DFT results

| crystal | space group | method | remark | result |
|---|---|---|---|---|
| rutile GeO2 | #136 | PET-OMat-S+D3(BJ) (machine-learned potential) | - | cell volume V (Z = 2) 57.54 Å³; volume per atom 9.590 Å³ |
| TiCl2 | Fm-3m | GGA-PBEsol | - | cell volume V 228.6 Å³; number of formula units Z 4 |
| monoclinic Co2 Mn3 | #15 | r²SCAN | - | cell volume V 202.9 Å³; number of atoms in the cell 20; volume per atom 10.15 Å³ |
| LiPdH | P4/mmm | r²SCAN | - | cell volume V (Z = 1) 30.30 Å³ |
| rhombohedral F6 Mg1 W1 | #148 | r²SCAN+U | - | cell volume V (hexagonal axes) 321.1 Å³; number of formula units Z 3 |
| orthorhombic Ca2 H4 Ni1 | #65 | GGA-PBEsol | - | cell volume V 334.6 Å³; number of atoms in the cell 28; volume per atom 11.95 Å³ |
| orthorhombic ordered Sr0.5Ca0.5IrFeGe2 | #21 | GGA-PBEsol | doubtful: it relaxed to a cell whose proportions differ from the given one's by over 8% | cell volume V (20 atoms) 348.0 Å³ |
| BaMgAg2Si | I-4m2 | GGA-PBEsol | - | cell volume V (Z = 2) 229.6 Å³ |
| cubic Al4 As3 P1 | #215 | PET-OMat-S (machine-learned potential) | - | cell volume V 182.7 Å³; number of formula units Z 1 |
| monoclinic Pt2 Ru3 Ta2 | #12 | r²SCAN | - | cell volume V (14 atoms) 211.3 Å³ |
| Nb2WMo2 | C2/m | PET-MAD-S 1.6 (machine-learned potential) | - | cell volume V (Z = 2) 166.7 Å³ |
| triclinic Nb1 Sn3 Te5 | #1 | r²SCAN+rVV10 | - | cell volume V (72 atoms) 2205 Å³ |
| cubic Ga2 Zn1 | #225 | rev-vdW-DF2 | - | cell volume V 228.2 Å³; number of formula units Z 4; volume per atom 19.02 Å³ |
| WNi3 | P63/mmc | MEAM (force field) | - | cell volume V 94.16 Å³; number of formula units Z 2 |
| cubic La4 O1 | #221 | GGA-PBEsol | - | cell volume V 132.7 Å³; number of atoms in the cell 5 |
| orthorhombic As2 S1 Sc3 | #71 | MS0 | - | cell volume V (12 atoms) 237.4 Å³ |
| orthorhombic Al1 I1 Te1 | #61 | HSE06 | - | cell volume V 996.0 Å³; number of formula units Z 8 |
| cubic S1 Sr4 Te3 | #221 | r²SCAN | - | cell volume V 283.7 Å³; number of formula units Z 1 |
| Sr2CdWO6 | Imm2 | r²SCAN | - | cell volume V 279.0 Å³; number of formula units Z 2 |
| TiMoSi4 | P4/mmm | r²SCAN | - | cell volume V (6 atoms) 81.98 Å³ |
| tetragonal Ca1 Ga3 Mg1 | #119 | GGA-PBEsol | - | cell volume V 203.3 Å³; number of atoms in the cell 10 |
| monoclinic Ag1 Bi1 Sr1 Te3 | #11 | r²SCAN+rVV10 | - | cell volume V (Z = 2) 388.1 Å³ |
| PdPtZnIn | F-43m | r²SCAN | - | cell volume V 253.9 Å³; number of atoms in the cell 16 |
| tetragonal Ge1 Sb1 Sc1 Te4 | #119 | GGA-PBE | - | cell volume V 436.4 Å³; number of atoms in the cell 14 |